First-principles data

1. Al3ScC3 (P63/mmc, hexagonal), native Al interstitial: HSE06 (remark: further charges may be stable) ε(3+/2+) − Ev 0.73 eV, Ec − ε(3+/2+) 0.02 eV, ε(2+/1+) − Ev 0.74 eV, Ec − ε(2+/1+) 0.00 eV, ε(1+/0) − Ev 0.74 eV, Ec − ε(1+/0) 0.00 eV
2. rhodium diarsenide (RhAs2) (P21/c, monoclinic): r2SCAN + SOC (remark: The undoped crystal's own electrons and holes change the coefficient by 10 μV/K or more up to 10¹⁹ per cm³ at 600 K and up to 10²⁰ at 900 K, and the second set's often at heavier doping and lower temperature too. Those values hang on the gap, and on giving electrons and holes the same relaxation time. r2SCAN usually makes a gap too narrow. HSE06 gives these bands a gap of 0.68 eV) undoped electrical conductivity over relaxation time along the best-conducting direction at 300 K 0.0013 ×10¹⁸ per Ω m s, undoped electrical conductivity over relaxation time along the best-conducting direction at 600 K 0.26 ×10¹⁸ per Ω m s, undoped electrical conductivity over relaxation time along the best-conducting direction at 900 K 2.1 ×10¹⁸ per Ω m s, second-highest principal conductivity over scattering time at 300 K without doping 0.00082 ×10¹⁸ per Ω m s, second-highest principal conductivity over scattering time at 600 K without doping 0.17 ×10¹⁸ per Ω m s, second-highest principal conductivity over scattering time at 900 K without doping 1.5 ×10¹⁸ per Ω m s
3. AlBe3AsTe3 (Pmn21, orthorhombic): HSEsol ε∞ 7.38, min. optical phonon freq. (Γ point) 66 cm⁻¹, highest zone-centre vibrational frequency including the LO shift 557 cm⁻¹
4. a-Ti0.46Nb0.32Ta0.22O2.27: r2SCAN+rVV10 (remark: a learned potential made the glass; this method failed its lab check; its conductivities tend to be low) κAF(600 K) 1.03 W/m·K
5. V2CoIrSi2 (P-4m2), on the lattice of Nb2CoIrSi2: HSE06 calculated minimum direct energy gap 1.469 eV
6. TiAl (101) in contact with LaScO3 (100) (orthorhombic perovskite type): r2SCAN+rVV10 with HSE06 band edges n-type Schottky barrier 1.43 eV
7. antiperovskite SnCa3O (Pm-3m, cubic), -4.5% axial strain along [111] at fixed cross-section: CHGNet 0.3.0 (machine-learned potential) frequency of the lowest Γ-point optical mode (negative values denote imaginary frequencies) -127.3 cm⁻¹
8. CoSbTe (Pmn21): PBEsol + SOC electron-phonon interaction constant λel-ph 0.10, relative contribution of the three lowest phonon branches to λ 21 %, superconducting critical temperature Tc 0.00 K, superconducting critical temperature Tc (anisotropic calculation) 0.00 K, electronic heat capacity coefficient renormalised by electron-phonon coupling 2.6 mJ/(K² mol of formula units), total density of states at EF (spin up + spin down) 0.33 per eV per atom
9. BiBa6P3 (P21/m, monoclinic): r2SCAN + SOC (remark: The undoped crystal's own electrons and holes change the coefficient by 10 μV/K or more up to 10¹⁸ per cm³ at 600 K and up to 10¹⁹ at 900 K, and the second set's often at heavier doping and lower temperature too. Those values hang on the gap, and on giving electrons and holes the same relaxation time. r2SCAN usually makes a gap too narrow. HSE06 gives these bands a gap of 0.78 eV) undoped electrical conductivity over relaxation time at 300 K 3.5e-05 ×10¹⁸ per Ω m s, undoped electrical conductivity over relaxation time at 600 K 0.023 ×10¹⁸ per Ω m s, undoped electrical conductivity over relaxation time at 900 K 0.24 ×10¹⁸ per Ω m s
10. EuICl (Pnma, orthorhombic): r2SCAN+rVV10 absolute value of the nuclear quadrupole coupling constant of iodine 140 MHz, highest zero-field quadrupole resonance frequency of the I nuclei 41.9 MHz, electric field gradient Vzz at Cl 1.69 ×10²¹ V/m², EFG asymmetry parameter η at the Cl site 0.36, absolute value of the nuclear quadrupole coupling constant of chlorine 3.35 MHz, highest zero-field quadrupole resonance frequency of the Cl nuclei 1.71 MHz
11. rock salt aluminum monophosphide (Fm-3m, cubic): r2SCAN+rVV10 enthalpy of formation -0.39 eV per atom; vs measured: AlP (F-43m): formation enthalpy = -39.8 kcal/mol, or -0.863 eV/atom (298 K)
12. wurtzite cadmium(II) telluride: HSE06 + SOC undoped thermopower S at 900 K with relaxation time inversely proportional to the DOS -742 μV K⁻¹
13. strontium metaborate (SrB2O4) (Pbcn, orthorhombic), B-site Ge, in the growth limit that most favours this defect: r2SCAN with HSE06 band edges (remark: further charges may be stable) formation energy for EF in the middle of the band gap 1.87 eV
14. wurtzite ZnO (P63mc), As on O's site: HSE06 (remark: further charges may be stable) 0–0 transition energy for hole capture starting from charge state -1 1.91 eV, average phonon energy ⟨ħω⟩ for hole trapping at a defect of charge -1 52 meV
15. Fe2V13 (P-1, triclinic): r2SCAN mean atoms-in-molecules (AIM) charge on V 0.18 e, mean atoms-in-molecules (AIM) charge on Fe -1.20 e
16. SnW2Se4STe (Cm, monoclinic): rVV10 enthalpy of formation -0.25 eV per atom
17. Mn2LaC2 (I4/mmm, tetragonal): r2SCAN bare intraband plasma frequency ħω_p 3.74 eV, minimum Drude plasma frequency over polarization directions 3.13 eV, position of the lowest plasmon resonance 11.88 eV, plasmonic quality factor −ε1/ε2 at 633 nm 0.12, solar absorptance of an opaque sample 48 %, daylight transmittance of a 10 nm film 34 %
18. SnRuMnTa (F-43m, cubic): r2SCAN me* 0.35 m0
19. SnAg2Mg (Fm-3m, cubic): r2SCAN crystallographic density Dx 7.65 g/cm3, formation energy with respect to competing phases 93 meV atom⁻¹, energy of cohesion 2.71 eV per atom, total density of states (TDOS) at EF 0.31 per eV per atom
20. Y5PtZn4 (P4/mmm): r2SCAN elastic modulus c11 117 GPa, elastic modulus c12 55.1 GPa, elastic modulus c13 52.5 GPa, elastic modulus c33 105 GPa, elastic modulus c44 46.0 GPa, elastic modulus c66 47.7 GPa
21. TbNaSi2O6 (P-1, triclinic): r2SCAN enthalpy of formation -3.16 eV per atom
22. LaMgNiFeO6 (Pc): HSE06 size of the largest magnetic moment inside any iron atomic sphere 3.09 μB, size of the largest magnetic moment inside any nickel atomic sphere 1.52 μB
23. Cs2KC2O6 (C2/m, monoclinic): r2SCAN absolute value of the nuclear quadrupole coupling constant of potassium 2.56 MHz, highest zero-field quadrupole resonance frequency of the K nuclei 1.28 MHz, electric field gradient Vzz at C 2.99 ×10²¹ V/m², EFG asymmetry parameter η at the C site 0.01
24. MnTl6Cl8 (Fm-3m, cubic): r2SCAN+U+rVV10 average volume per atom 33.0 Å³ per atom